HoP5 [P21/m], electrons
functional: r2SCAN+SOC
remark: The undoped crystal's own electrons and holes change the coefficient by 10 μV/K or more up to 10¹⁹ per cm³ at 600 K and up to 10¹⁹ at 900 K, and the second set's often at heavier doping and lower temperature too. Those values hang on the gap, and on giving electrons and holes the same relaxation time. r2SCAN usually makes a gap too narrow. In the DFT code and without spin-orbit coupling, HSE06 gives these bands a gap of 0.67 eV
(PF/τ)_max (600 K, abs(S) ≥ 100 μV/K): 11 ×10¹⁰ W/(m K² s)

amorphous (Al2O3)0.9(Nb2O5)0.1
functional: r2SCAN+rVV10
remark: a learned potential made the glass
ρ: 3.453 g/cm3
E-modulus: 155.525 GPa
mean number of nearest neighbours around a cation: 4.732
average bond length: 1.833 Å
formation energy: -3.181 eV per atom

BaTiAs2O8 [No. 12]
functional: r2SCAN meta-GGA
electronic contribution to the dielectric constant: 3.52
ε_ion: 13.2
n: 1.88
Δn: 0.071
normal-incidence reflectivity from ε∞: 0.093
electronic contribution to the polarizability: 19.4 Å³ per formula unit

CaSrF2 [No. 166], at 300 K
functional: r2SCAN meta-GGA
remark: metallic, and in good metals electrons carry most of the heat; the lattice part leaves out scattering by electrons, so may be too high
lattice thermal conductivity (kL): 4.5 W/(m K)
phonon thermal conductivity of the isotopically pure crystal: 4.5 W/(m K)
lattice contribution to the thermal conductivity with 100 nm grains: 3.0 W/(m K)
lattice component of thermal diffusivity: 2.7 mm²/s
constant-volume heat capacity: 1.67 MJ/(m³ K)
heat-capacity-weighted anharmonic linewidth (% of frequency): 2.1

SrCa4Pt2 [P21/m]
functional: r2SCAN meta-GGA
N(EF) with SOC: 0.43 per eV per atom

zinc-blende GaSb [F-43m], Sb vacancy, in the growth that favours it most
functional: r2SCAN+rVV10 with HSE06 band edges
remark: further charges may be stable
formation energy for EF in the middle of the band gap: 2.74 eV

single-layer MoS2 covered by a-Ga0.6Al0.4O1.5
functional: r2SCAN with hybrid band edges
remark: a learned potential made the glass; this method failed its lab check
band offset CBM(Ga0.6Al0.4O1.5) − CBM(MoS2): 0.703 eV
band offset VBM(MoS2) − VBM(Ga0.6Al0.4O1.5): 2.592 eV

KHf2(PO4)3 [R-3c], at 300 K
functional: r2SCAN meta-GGA
single-grain lattice thermal conductivity κl (a axis, 100 nm grain): 1.2 W/(m K)
lattice thermal conductivity along the b axis within a single 100 nm grain: 1.2 W/(m K)

Rh6MnV [No. 123]
functional: r2SCAN meta-GGA
Fermi-level DOS projected onto V 3d orbitals (per eV per V atom): 0.92
Fermi-level DOS projected onto Mn 3d orbitals (per eV per Mn atom): 0.50
Fermi-level DOS projected onto Rh 4d orbitals (per eV per Rh atom): 0.80

Cr3CAs [No. 63]
functional: DFT (PBEsol)
largest local moment: 0.99 Bohr magnetons
magnetic polarization J: 0.00 T
absolute spin polarisation at the Fermi level: 0.00 %
energy change from FM to the most stable non-FM ordering: -54 meV per magnetic atom

AlBN2 [No. 160]
functional: PET-OMat-S (machine-learned potential)
isotropic average of the lattice thermal conductivity tensor at 300 K: 32.37 W/(m K)
lattice contribution to the thermal conductivity normal to the c axis at 300 K: 33.95 W/(m K)
mean κ_lat of the monoisotopic crystal at T = 300 K: 32.84 W/(m K)

Cu2CdSiTeS3 [Cm], electrons
functional: r2SCAN+SOC
S (300 K, doping 1e+18 cm⁻³): -292 μV/K
S (300 K, doping 1e+19 cm⁻³): -122 μV/K
S (300 K, doping 1e+20 cm⁻³): -49 μV/K